Computed values

compound  symmetry  functional  remark  result
AuPSn<sub>2</sub>O<sub>6</sub>  Pmm2  PBE  -  conventional cell volume (Z = 1) 134.4 Å³; volume per atom 13.44 Å³
BeB2O4  Pc  PBE  -  conventional cell volume 100.9 Å³; number of formula units Z 2
BaAl<sub>2</sub>Te<sub>4</sub>  I422  PBEsol  -  conventional cell volume 475.1 Å³; number of formula units Z 2
iron monoaluminide  Pm-3m  HSE06  doubtful  conventional cell volume 26.71 Å³; number of atoms in the cell 2
Sm<sub>18</sub>Si<sub>4</sub>As<sub>17</sub>  R-3m  r²SCAN  -  conventional cell volume (hexagonal axes, Z = 3) 3007 Å³
Y<sub>6</sub>Ir<sub>3</sub>CoNi<sub>2</sub>Zn<sub>3</sub>  Imm2  PET-MAD-S 1.6 (machine-learned potential)  -  conventional cell volume (30 atoms) 573.8 Å³; volume per atom 19.13 Å³
GaAl<sub>7</sub>P<sub>2</sub>As<sub>6</sub>  Pm  GFN1-xTB (tight binding)  -  conventional cell volume 348.0 Å³; number of formula units Z 1; volume per atom 21.75 Å³
MgZnTe<sub>2</sub>  P3m1  PET-MAD-S 1.6 (machine-learned potential)  -  conventional cell volume 124.2 Å³; number of formula units Z 1
SrMg<sub>4</sub>Ge<sub>3</sub>  P4/mmm  MS-PBEl  -  conventional cell volume (Z = 1) 184.7 Å³
tribarium silicate  I4/mcm  PBEsol  -  conventional cell volume 584.8 Å³; number of formula units Z 4; volume per atom 16.24 Å³
PaFeC<sub>2</sub>  P4/nmm  r²SCAN  -  conventional cell volume (8 atoms) 95.44 Å³
ZrTaAlC  P3m1  MACE-MPA-0 (machine-learned potential)  -  conventional cell volume (Z = 4) 250.6 Å³; volume per atom 15.66 Å³